Simulation summary

With r²SCAN+U, we obtain for Rb2Nb6VCl18 (R-3) a vibrational entropy S_vib at T = 50 K of 92 J/(mol K), a vibrational entropy S_vib at T = 100 K of 278 J/(mol K), a vibrational entropy S_vib at T = 200 K of 616 J/(mol K), a vibrational entropy S_vib at T = 298 K of 853 J/(mol K), a vibrational entropy S_vib at T = 600 K of 1301 J/(mol K) and a vibrational entropy S_vib at T = 1000 K of 1642 J/(mol K).
With PBEsol+DMFT, we obtain for ScTi2Co3 (P4/mmm) a γ of 22.578 mJ/(mol K²).
With r²SCAN+rVV10, we obtain for a-Sb13Ge5Te76S6 (remark: a learned potential made the glass) a vibrational entropy at 300 K of 5.98 k_B per atom and a vibrational zero-point energy of 18.4 meV atom⁻¹.
Calculations on Ti3Nb3Ga2 (R32) with a learned potential, harmonic, on a structure that the potential relaxed and DFT didn't yield an upper-to-lower edge frequency ratio of the lowest phonon band gap (machine-learning potential, 1 if no gap) of 1.09, a zero-point vibrational energy (ZPVE) from a machine-learning interatomic potential of 30.0 meV atom⁻¹ and a S_vib (298 K, MLIP) of 267.2 J/(mol K).
With DFT-PBEsol, we obtain for antifluorite dipotassium selenide (K2Se) an average linear thermal expansion coefficient at 300 K of 27.44 ×10⁻⁶ K⁻¹, a Grüneisen γ(300 K) of 1.309, a Cp(300 K) of 75.60 J/(mol K) and an entropy at 298.15 K of 133.02 J/(mol K).
Calculations on TaCoP (Pnma) with DFT-r2SCAN yield an E above hull of 0.0 meV atom⁻¹, an energy of cohesion of 6.16 eV per atom, an electronic DOS g(EF) of 0.43 per eV per atom, a band-structure Sommerfeld coefficient γ_band of 3.03 mJ/(mol K²), a mass per unit volume of 11.97 g cm⁻³ and a SOC-corrected formation energy of -0.798 eV per atom.
With PBEsol+DMFT, we obtain for a (100)-oriented SrCoSi surface (P4/nmm) (d_slab = 5.8 Å) a γ of 6.705 mJ/(mol K²).
Calculations on Co2Ni (I4/mmm) with DFT-r2SCAN yield an E above hull of 30 meV atom⁻¹, an energy of cohesion of 4.69 eV per atom, an electronic DOS g(EF) of 0.78 per eV per atom, a band-structure Sommerfeld coefficient γ_band of 5.52 mJ/(mol K²) and a mass per unit volume of 9.13 g cm⁻³.
Calculations on Co2Ni4Rh3 (P-1) with DFT-r2SCAN yield an E above hull of 21 meV atom⁻¹, an energy of cohesion of 4.92 eV per atom, an electronic DOS g(EF) of 0.90 per eV per atom, a band-structure Sommerfeld coefficient γ_band of 19.08 mJ/(mol K²) and a mass per unit volume of 10.26 g cm⁻³.
Calculations on Er6Zn23 (Fm-3m) with DFT-r2SCAN yield an E above hull of 15 meV atom⁻¹, an electronic DOS g(EF) of 0.30 per eV per atom, a band-structure Sommerfeld coefficient γ_band of 20.3 mJ/(mol K²) and a mass per unit volume of 8.59 g cm⁻³.
Calculations on Rh9Ir2Cu (P4/mmm) with DFT-r2SCAN yield an E above hull of 27 meV atom⁻¹, an energy of cohesion of 5.58 eV per atom, an electronic DOS g(EF) of 1.13 per eV per atom, a band-structure Sommerfeld coefficient γ_band of 31.9 mJ/(mol K²), a mass per unit volume of 13.92 g cm⁻³ and a SOC-corrected formation energy of 0.007 eV per atom.
Calculations on Co2NiSi2 (R3m) with PBEsol+DMFT yield a γ of 7.285 mJ/(mol K²).
With r²SCAN+DMFT at 600 K with a fixed double counting, we obtain for Ti3Al5 (Pmmm) a minimum of the magnetic-ion character at the VBM and at the CBM (DMFT, 0 if gapless or if the gap is set by a wide band) of 0.00 % and an electronic heat capacity coefficient by DMFT of 11.36 mJ/(mol K²).
With DFT-r2SCAN, we obtain for CoPd8Zn2 (C2/m) an E above hull of 32 meV atom⁻¹, an energy of cohesion of 3.92 eV per atom, an electronic DOS g(EF) of 0.60 per eV per atom, a band-structure Sommerfeld coefficient γ_band of 15.7 mJ/(mol K²) and a mass per unit volume of 10.92 g cm⁻³.
Calculations on BaCu2GaGe (P4/nmm) with DFT-r2SCAN yield an E above hull of 103 meV atom⁻¹, an energy of cohesion of 3.60 eV per atom, an electronic DOS g(EF) of 0.53 per eV per atom, a band-structure Sommerfeld coefficient γ_band of 6.20 mJ/(mol K²) and a mass per unit volume of 6.72 g cm⁻³.
Calculations on Ag3TaTe4 (P-43m) with r²SCAN+rVV10 yield a CV at 50 K of 96.8 J/(mol K), a CV at 100 K of 156.8 J/(mol K), a CV at 200 K of 186.4 J/(mol K), a CV at 298 K of 193.6 J/(mol K), a CV at 600 K of 198.4 J/(mol K) and a CV at 1000 K of 199.2 J/(mol K).
With DFT-r2SCAN, we obtain for MgPd15In4 (P4/mmm) an E above hull of 28 meV atom⁻¹, an energy of cohesion of 4.11 eV per atom, an electronic DOS g(EF) of 0.77 per eV per atom, a band-structure Sommerfeld coefficient γ_band of 36.4 mJ/(mol K²) and a mass per unit volume of 10.91 g cm⁻³.
Calculations on CaY6Te8 (Fm-3m) with r²SCAN+rVV10 yield an E above hull of 24 meV atom⁻¹, an energy of cohesion of 4.88 eV per atom, an electronic DOS g(EF) of 0.32 per eV per atom, a band-structure Sommerfeld coefficient γ_band of 11.2 mJ/(mol K²), a mass per unit volume of 5.74 g cm⁻³ and a SOC-corrected formation energy of -1.654 eV per atom.
Calculations on TiGe (Pnma) with PBEsol+DMFT yield a γ of 1.204 mJ/(mol K²).
Calculations on double perovskite strontium yttrium ruthenate (Sr2YRuO6) with DFT-r2SCAN yield a vibrational entropy S_vib at T = 50 K of 16 J/(mol K), a vibrational entropy S_vib at T = 100 K of 61 J/(mol K), a vibrational entropy S_vib at T = 200 K of 153 J/(mol K), a vibrational entropy S_vib at T = 298 K of 227 J/(mol K), a vibrational entropy S_vib at T = 600 K of 382 J/(mol K) and a vibrational entropy S_vib at T = 1000 K of 505 J/(mol K).
With DFT-r2SCAN, we obtain for Ag2Mn2GeS6 (C2/m) a CV at 50 K of 76 J/(mol K), a CV at 100 K of 154 J/(mol K), a CV at 200 K of 229 J/(mol K), a CV at 298 K of 252 J/(mol K), a CV at 600 K of 268 J/(mol K) and a CV at 1000 K of 272 J/(mol K).
Calculations on Sr2NiCu6Zn (C2/m) with DFT-r2SCAN yield an E above hull of 68 meV atom⁻¹, an energy of cohesion of 3.34 eV per atom, an electronic DOS g(EF) of 0.45 per eV per atom, a band-structure Sommerfeld coefficient γ_band of 10.5 mJ/(mol K²) and a mass per unit volume of 6.22 g cm⁻³.
Calculations on Pt2AuAl4 (C2/m) with DFT-r2SCAN yield an E above hull of 115 meV atom⁻¹, an energy of cohesion of 4.94 eV per atom, an electronic DOS g(EF) of 0.30 per eV per atom, a band-structure Sommerfeld coefficient γ_band of 5.04 mJ/(mol K²), a mass per unit volume of 9.59 g cm⁻³ and a SOC-corrected formation energy of -0.773 eV per atom.
With r²SCAN+U, we obtain for Bi2MnF11 (C2/c) an E above hull of 34 meV atom⁻¹, an electronic DOS g(EF) of 0.12 per eV per atom, a band-structure Sommerfeld coefficient γ_band of 3.8 mJ/(mol K²), a mass per unit volume of 5.52 g cm⁻³ and a SOC-corrected formation energy of -2.293 eV per atom.
Calculations on Ba4ZnNb3O12 (Im-3m) with DFT-r2SCAN yield an E above hull of 43 meV atom⁻¹, an energy of cohesion of 6.16 eV per atom, an electronic DOS g(EF) of 0.25 per eV per atom, a band-structure Sommerfeld coefficient γ_band of 11.6 mJ/(mol K²) and a mass per unit volume of 6.54 g cm⁻³.
Calculations on CaRh3Ge2 (P6/mmm) with PBEsol+DMFT yield a γ of 4.494 mJ/(mol K²).
Calculations on Sc4GeTe4 (C2/m) with r²SCAN+rVV10 yield an E above hull of 3 meV atom⁻¹, an energy of cohesion of 4.78 eV per atom, an electronic DOS g(EF) of 0.09 per eV per atom, a band-structure Sommerfeld coefficient γ_band of 1.89 mJ/(mol K²), a mass per unit volume of 5.30 g cm⁻³ and a SOC-corrected formation energy of -1.335 eV per atom.
With r²SCAN+rVV10, we obtain for NbNi2TeSe2 (P2_1/m) an E above hull of 46 meV atom⁻¹, an energy of cohesion of 4.63 eV per atom, an electronic DOS g(EF) of 0.58 per eV per atom, a band-structure Sommerfeld coefficient γ_band of 8.22 mJ/(mol K²), a mass per unit volume of 6.82 g cm⁻³ and a SOC-corrected formation energy of -0.546 eV per atom.
With DFT-r2SCAN, we obtain for CaRhPN (P4/nmm) an E above hull of 0.0 meV atom⁻¹, an energy of cohesion of 5.16 eV per atom, an electronic DOS g(EF) of 0.19 per eV per atom, a band-structure Sommerfeld coefficient γ_band of 1.76 mJ/(mol K²) and a mass per unit volume of 5.24 g cm⁻³.
With DFT-r2SCAN, we obtain for Mg3NiPd2 (P4/mmm) an E above hull of 31 meV atom⁻¹, an energy of cohesion of 3.50 eV per atom, an electronic DOS g(EF) of 0.36 per eV per atom, a band-structure Sommerfeld coefficient γ_band of 5.16 mJ/(mol K²) and a mass per unit volume of 6.33 g cm⁻³.
Calculations on SmBi2O4I (P4/mmm) with DFT-r2SCAN yield a CV at 50 K of 56.0 J/(mol K), a CV at 100 K of 99.2 J/(mol K), a CV at 200 K of 150.4 J/(mol K), a CV at 298 K of 172.8 J/(mol K), a CV at 600 K of 192.0 J/(mol K) and a CV at 1000 K of 196.8 J/(mol K).
With DFT-r2SCAN, we obtain for Ca3RhC4 (C2/m) an E above hull of 36 meV atom⁻¹, an energy of cohesion of 5.54 eV per atom, an electronic DOS g(EF) of 0.27 per eV per atom, a band-structure Sommerfeld coefficient γ_band of 5.04 mJ/(mol K²) and a mass per unit volume of 3.51 g cm⁻³.